Formula & Space group & Case & Theory & Remark & Charge state stable across the entire band gap [e] \\
\hline
bixbyite indium(III) oxide & Ia-3, cubic & substitutional tin impurity at the indium site & HSE06 & shallow levels aren't counted & 1 \\
gallium(III) arsenide (GaAs) & - & substitutional carbon impurity at the arsenic site & HSE06 & shallow levels aren't counted & -1 \\
zinc(II) oxide (ZnO) & - & substitutional silicon impurity at the zinc site adjacent to a substitutional fluorine impurity at the oxygen site & HSE06 & shallow levels aren't counted & 3 \\
alpha-stannous oxide & - & hydrogen at an interstitial site adjacent to a substitutional nitrogen impurity at the oxygen site & HSE06 & shallow levels aren't counted & 0 \\
monoclinic gallium(III) oxide & - & substitutional indium impurity at the gallium site adjacent to a substitutional fluorine impurity at the oxygen site & HSE06 & shallow levels aren't counted & 1 \\